compound & space group & theory & result \\
\hline
In2Si2O7 & C2/m & HSE & calculated direct band gap 4.85 eV \\
P2S16 & P1 & r2SCAN+D4 & formation energy per atom -0.01 eV atom⁻¹ \\